Calculated properties

BLYP run on tetragonal TaFeNi₂ in P4/mmm finished: total magnetic moment = 0.88 μB per formula unit
revTPSS run on L12 TaRh3 in Pm-3m finished: magnetic moment per formula unit = 0.00 μB
PBE run on tetragonal CoNiAl₂ in P4/mmm finished: total magnetization per formula unit = 0.54 μB
r2SCAN+rVV10 run on AgTcCl6 in C2/c finished: magnetic moment per formula unit = 2.0 μB
vdW-DF2 run on tetragonal MoAg₇ in I4/mmm (remark: not the ground state) finished: magnetic moment per formula unit = 0.00 μB
r2SCAN+rVV10 run on cubic BaIrAs in P2₁3 finished: total magnetic moment = 0.00 μB per formula unit
PBEsol run on tetragonal Y₂NbRu₂Os in P4/mmm finished: M_tot = 0.00 μB per formula unit
r2SCAN run on tetragonal K₂WO₄ (potassium tungstate) in I4/mmm finished: magnetic moment = 0.00 μB/formula unit
PBE run on tetragonal VN (vanadium nitride) in I4/mmm finished: magnetic moment per formula unit = 0.00 μB
r2SCAN run on tetragonal TiNi₃Al₄ in I4/mmm (remark: another spin order may be lower) finished: magnetic moment = 1.56 μB per formula unit
r2SCAN run on orthorhombic Sc₂GeSe in Cmcm finished: total magnetic moment = 0.00 μB/formula unit
optB86b-vdW run on rhombohedral chromium(III) selenide finished: total spin moment = 6.0 μB/formula unit